Task: estimate the r2SCAN meta-GGA result for SrCu6P2 (No. 123).
Answer: absorption of a small sphere in water (400 to 700 nm) 22 μm²/μm³ and absorption of a small sphere in water (700 to 1350 nm) 8.8 μm²/μm³

Q: What does r2SCAN meta-GGA give for Sr2MgAl2 (No. 71)?
A: The absorption of a small sphere in water (400 to 700 nm) is 26 μm²/μm³ and the absorption of a small sphere in water (700 to 1350 nm) is 4.9 μm²/μm³.

Task: estimate the r2SCAN meta-GGA result for Fe3Rh2Pd (P4/mmm).
Answer: absorption of a small sphere in water (400 to 700 nm) 11 μm²/μm³ and absorption of a small sphere in water (700 to 1350 nm) 5.4 μm²/μm³

Q: What does r2SCAN meta-GGA give for NbWMo2 (No. 216)?
A: The absorption of a small sphere in water (400 to 700 nm) is 10 μm²/μm³ and the absorption of a small sphere in water (700 to 1350 nm) is 3.7 μm²/μm³.

Task: estimate the r2SCAN meta-GGA result for La2Ir4AuSn3 (P-4m2).
Answer: absorption of a small sphere in water (400 to 700 nm) 16 μm²/μm³ and absorption of a small sphere in water (700 to 1350 nm) 4.9 μm²/μm³

Q: What does r2SCAN meta-GGA give for Rh5GaAl4 (No. 123)?
A: The absorption of a small sphere in water (400 to 700 nm) is 17 μm²/μm³ and the absorption of a small sphere in water (700 to 1350 nm) is 7.5 μm²/μm³.

Q: What does r2SCAN meta-GGA give for Sr2Cu3AuAl4 (P-4m2)?
A: The absorption of a small sphere in water (400 to 700 nm) is 30 μm²/μm³ and the absorption of a small sphere in water (700 to 1350 nm) is 4.2 μm²/μm³.

Q: What does r2SCAN meta-GGA give for MgIr2Ge (No. 225)?
A: The absorption of a small sphere in water (400 to 700 nm) is 13 μm²/μm³ and the absorption of a small sphere in water (700 to 1350 nm) is 4.9 μm²/μm³.

Q: What does r2SCAN meta-GGA give for Sr2Al3Sn (No. 166)?
A: The absorption of a small sphere in water (400 to 700 nm) is 17 μm²/μm³ and the absorption of a small sphere in water (700 to 1350 nm) is 4.3 μm²/μm³.

Q: What does r2SCAN meta-GGA give for SrMnN3 (Cmcm)?
A: The absorption of a small sphere in water (400 to 700 nm) is 22 μm²/μm³ and the absorption of a small sphere in water (700 to 1350 nm) is 6.7 μm²/μm³.

Q: What does r2SCAN meta-GGA give for Cu2AgAl2 (No. 127)?
A: The absorption of a small sphere in water (400 to 700 nm) is 9.0 μm²/μm³ and the absorption of a small sphere in water (700 to 1350 nm) is 3.2 μm²/μm³.

Task: estimate the r²SCAN+rVV10 result for KTl2Sb (No. 63).
Answer: absorption of a small sphere in water (400 to 700 nm) 9.4 μm²/μm³ and absorption of a small sphere in water (700 to 1350 nm) 4.6 μm²/μm³

Q: What does r2SCAN meta-GGA give for La3Ir2Zn3 (No. 63)?
A: The absorption of a small sphere in water (400 to 700 nm) is 15 μm²/μm³ and the absorption of a small sphere in water (700 to 1350 nm) is 6.0 μm²/μm³.

Q: What does r2SCAN meta-GGA give for Ru6PdP4 (No. 187)?
A: The absorption of a small sphere in water (400 to 700 nm) is 13 μm²/μm³ and the absorption of a small sphere in water (700 to 1350 nm) is 4.8 μm²/μm³.

Task: estimate the r2SCAN meta-GGA result for CaNiIrGe2 (No. 119).
Answer: absorption of a small sphere in water (400 to 700 nm) 19 μm²/μm³ and absorption of a small sphere in water (700 to 1350 nm) 6.9 μm²/μm³

Q: What does r2SCAN meta-GGA give for Sc3Zr2 (No. 15)?
A: The absorption of a small sphere in water (400 to 700 nm) is 14 μm²/μm³ and the absorption of a small sphere in water (700 to 1350 nm) is 5.4 μm²/μm³.

Q: What does r2SCAN meta-GGA give for Zr5Ti5Ge6 (No. 38)?
A: The absorption of a small sphere in water (400 to 700 nm) is 14 μm²/μm³ and the absorption of a small sphere in water (700 to 1350 nm) is 4.7 μm²/μm³.

Task: estimate the r2SCAN meta-GGA result for SrAg (Pnma).
Answer: absorption of a small sphere in water (400 to 700 nm) 42 μm²/μm³ and absorption of a small sphere in water (700 to 1350 nm) 6.8 μm²/μm³

Task: estimate the r2SCAN meta-GGA result for Y2Rh3PdGa4 (P-4m2).
Answer: absorption of a small sphere in water (400 to 700 nm) 21 μm²/μm³ and absorption of a small sphere in water (700 to 1350 nm) 5.3 μm²/μm³

Q: What does r2SCAN meta-GGA give for Pd6As (P4/mmm)?
A: The absorption of a small sphere in water (400 to 700 nm) is 17 μm²/μm³ and the absorption of a small sphere in water (700 to 1350 nm) is 5.0 μm²/μm³.

Q: What does r²SCAN+U give for Sr3Mn2O5Cl2 (I4/mmm)?
A: The absorption of a small sphere in water (400 to 700 nm) is 12 μm²/μm³ and the absorption of a small sphere in water (700 to 1350 nm) is 13 μm²/μm³.

Task: estimate the r2SCAN meta-GGA result for Sr2Pd6Ge3 (No. 189).
Answer: absorption of a small sphere in water (400 to 700 nm) 19 μm²/μm³ and absorption of a small sphere in water (700 to 1350 nm) 7.2 μm²/μm³

Task: estimate the r²SCAN+rVV10 result for Ca4SbAs2 (I-42d).
Answer: absorption of a small sphere in water (400 to 700 nm) 5.1 μm²/μm³ and absorption of a small sphere in water (700 to 1350 nm) 14 μm²/μm³

Q: What does r2SCAN meta-GGA give for Ni3Ge2 (No. 62)?
A: The absorption of a small sphere in water (400 to 700 nm) is 21 μm²/μm³ and the absorption of a small sphere in water (700 to 1350 nm) is 4.7 μm²/μm³.